Calculated properties

ZrScV₁₀ (C2/m, no. 12) | r2SCAN+SOC | unit cell volume: 355.6 Å³ | number of atoms in the cell: 24
α-NbPt₃ | r²SCAN | unit cell volume: 125.3 Å³ | number of atoms in the cell: 8
ScCo₂Al₁₀ (Cmcm, no. 63) | r²SCAN | unit cell volume (Z = 4): 771.7 Å³ | volume per atom: 14.84 Å³
KMg4Sb3 (P4/mmm) | PBEsol+D3(BJ) | unit cell volume: 221.6 Å³ | number of formula units Z: 1 | volume per atom: 27.70 Å³
tungsten digermanide (I4/mmm, no. 139) | r2SCAN+SOC | unit cell volume: 90.37 Å³ | number of formula units Z: 2
YScBiSe (R3m, no. 160) | r2SCAN+rVV10 | unit cell volume (hexagonal axes, 12 atoms): 305.3 Å³
Y₃Rh₂Cu₂Zn₄ (Immm, no. 71) | r²SCAN | unit cell volume: 391.4 Å³ | number of atoms in the cell: 22
Cs₆Sn₄₃H₆ (R32, no. 155) | r²SCAN | unit cell volume (hexagonal axes, Z = 3): 5587 Å³